Computed values

## α-Ti3AlC2 (0001) on top of orthorhombic AlGaN2 (010) [wurtzite (10-10)]
r2SCAN+rVV10 with HSE06 band edges results
remark: this method failed a lab check: a barrier's change between two metals on one substrate
electron barrier: 1.60 eV
hole barrier: 2.79 eV

## OsO2F3 [P21/c]
r2SCAN+rVV10 results
electrons per atom (filled shells, Os 5d): 4.7
band centre from the valence band top (filled shells, Os 5d): -6.55 eV
electrons per atom (filled shells, O 2p): 4.4
band centre from the valence band top (filled shells, O 2p): -4.42 eV
electrons per atom (filled shells, F 2p): 5.5
band centre from the valence band top (filled shells, F 2p): -4.56 eV

## La2 O11 Te4 [C2/c, monoclinic]
r2SCAN meta-GGA results
energy above hull: 0.0 meV/atom
cohesive energy: 4.81 eV/atom
density: 5.86 g/cm³
formation energy with spin-orbit coupling: -1.967 eV/atom
experimental value: formation enthalpy = -3116.5 kJ/mol (298.15 K, solution calorimetry)

## (La2O3)0.5(Al2O3)0.387(ZrO2)0.113 glass
r2SCAN+rVV10 results
remark: a learned potential made the glass
electronic dielectric constant: 3.72
static dielectric constant: 21.9

## CdI2-type germanium diiodide [P-3m1, trigonal]
AMSET without the carriers' screening of phonons (r2SCAN's bands fitted to HSE06's, with spin-orbit coupling) results
Seebeck coefficient with 10¹⁹ electrons per cm³ at 900 K by AMSET: -366 μV/K
mobility of electrons at 900 K by AMSET along the second-best axis: 10 cm²/(V s)
rate at which polar phonons scatter electrons in the pure crystal at 900 K: 494.8 per ps

## Co1 Ru1 Sc1 Zr1 [P4mm, tetragonal]
r2SCAN meta-GGA results
field gradient's asymmetry (Co): 0.00
quadrupole coupling size (Co): 16.7 MHz
highest NQR line (Co): 3.58 MHz
field gradient Vzz (Ru): 1.69 ×10²¹ V/m²
field gradient's asymmetry (Ru): 0.00
quadrupole coupling size (Ru): 18.8 MHz

## O12 Os1 Sc6 [R-3, rhombohedral]
r2SCAN meta-GGA results
sizes of spin moments (with spin-orbit coupling, Os): 0.84 μB

## K1 Na2 Sb1(110) surface [Fm-3m, cubic], 13.6 Å slab
vdW-DF-cx results
surface electron affinity: 2.2 eV
experimental value: K1 Na2 Sb1 (cubic, Fm-3m): surface electron affinity = 1 eV (p-type photocathode)

## Co1 Cs1 O8 Se2 [P-1, triclinic]
HSE06 hybrid DFT results
computed least direct gap: 2.90 eV

## Au2 Cs1 Pu1 Sb2 [P-3m1, trigonal]
r2SCAN+rVV10 results
sizes of spin moments (with spin-orbit coupling, Pu): 4.84 μB

## Ag3 F8 Mn1 [R-3, rhombohedral]
r2SCAN+U results
magnetisation: 0.14 T
spin polarisation at Fermi level: 100 %

## V2AlB6 [P6/mmm]
r2SCAN meta-GGA results
reflectance (450 nm): 54 %
reflectance (550 nm): 53 %
reflectance (633 nm): 57 %
reflectance (650 nm): 57 %

## Y3As2P [P-3m1], (10-10) surface, ending in Y (out of YAs) over As (out of YAs) and YP
r2SCAN meta-GGA results
outer atoms move out from slab middle (Y): -0.49 Å

## B4 Ce1 Cl1 H2 O8 [Cc, monoclinic]
r2SCAN+U results
mean Bader basin volume (Ce): 17.5 Å³
mean Bader basin volume (H): 2.1 Å³
mean Bader basin volume (B): 1.4 Å³
mean Bader basin volume (O): 14.3 Å³
mean Bader basin volume (Cl): 27.3 Å³

## CuNiFe4O8 [C2/m]
r2SCAN+U results
vibrational free energy (50 K): 66 meV/atom
vibrational free energy (100 K): 65 meV/atom
vibrational free energy (200 K): 58 meV/atom
vibrational free energy (298 K): 43 meV/atom
vibrational free energy (600 K): -39 meV/atom
vibrational free energy (1000 K): -203 meV/atom

## SrYCoO4 [I4mm]
r2SCAN and r2SCAN+U results
refractive indices for light polarised (across c): 2.453
refractive indices for light polarised (along c): 2.333

## B3 Ge1 O7 Rb1 [Pna2_1, orthorhombic]
r2SCAN meta-GGA results
energy above hull: 0.0 meV/atom
cohesive energy: 5.99 eV/atom
density: 3.23 g/cm³

## Li2CdGe [Fm-3m]
r2SCAN meta-GGA results
plasma frequency: 6.47 eV
rms Fermi velocity: 9.11 ×10⁵ m/s
resistivity times mean free path: 11.5 ×10⁻¹⁶ Ω m²

## (ZrO2)0.503(SiO2)0.272(HfO2)0.178(La2O3)0.047 glass
r2SCAN+rVV10 results
remark: a learned potential made the glass
electronic dielectric constant: 3.94
static dielectric constant: 16.7

## C2H12Ga2N2 [P2_1/c, monoclinic], at 2 GPa
r2SCAN+rVV10 results
mean electron effective mass: 1.37 electron masses

## Ba2 Cu1 Pt1(001) surface [Amm2, orthorhombic]
r2SCAN+rVV10 results
surface energy: 0.4 J/m²

## As2 Bi1 Sb1 [Pmc2_1, orthorhombic]
HSE06 hybrid DFT results
remark: without spin-orbit coupling
computed band gap: 0.1 eV

## rhombohedral BaGeF6 (10-10)/tetragonal SrO2 (001) heterojunction
r2SCAN+rVV10 with HSE06 band edges results
valence offset (film less substrate): -4.31 eV
conduction offset (film less substrate): -0.46 eV

## Zr4N2O5 [I4cm], +2% biaxial strain in the (110) plane
DD-r2SCANH results
computed smallest direct gap: 4.152 eV

## As1 F1 O1 [Pna2_1, orthorhombic], neutral point defect v_F, 24-atom supercell, referenced to the pure elements
rVV10 results
remark: doubtful: it relaxed to a cell whose proportions differ from the given one's by over 8%
formation energy: 4.2 eV

## Co3 La1 Si2 [Imma, orthorhombic]
r2SCAN meta-GGA results
unscreened plasma energy of free electrons: 2.47 eV
least unscreened plasma energy over polarisations: 2.09 eV
lowest plasmon: 15.50 eV
sunlight absorbed by an opaque piece: 47 %
daylight through a 10 nm film: 28 %
width of hyperbolic range: 0.00 eV

## Co5 Na1 S8 [C2/m, monoclinic]
r2SCAN + SOC results
valence spin splitting: 0.00 meV
valence spin splitting coefficient α: 0.00 eV Å
conduction spin splitting: 0.00 meV
conduction spin splitting coefficient α: 0.00 eV Å

## Co9 Fe1 O20 [P-1, triclinic]
r2SCAN+U+rVV10 shifted to the HSE06 gap results
refractive index at long wavelengths: 2.90
electronic permittivity: 8.38
refractive index at 589 nm: 3.18
birefringence at long wavelengths: 0.880
birefringence at 589 nm: 0.914
onset of direct absorption at 1 per μm: 1.74 eV

## Hf1 Sb1 Zr1 [C2/c, monoclinic]
optB88-vdW results
remark: doubtful: it includes the strain energy of another functional's geometry
energy of mixing from Zr2Sb and Hf2Sb in the I4/mmm structure: -0.243 meV/atom

## Au2 Sn1 Te3 [Imm2, orthorhombic]
HSE06 hybrid DFT results
computed band gap with spin-orbit coupling: 0.00 eV

## sodium hexahydroxostannate(10-11) surface [R-3, rhombohedral], outermost layer OH, subsurface Na
r2SCAN+rVV10 results
outer atoms move out from slab middle (O): -0.06 Å
outer atoms move out from slab middle (H): 0.49 Å

## In2GeSe [I-42d]
HSE06 hybrid DFT results
computed least direct gap: 0.49 eV
computed band gap with spin-orbit coupling: 0.39 eV
computed least direct gap with spin-orbit coupling: 0.39 eV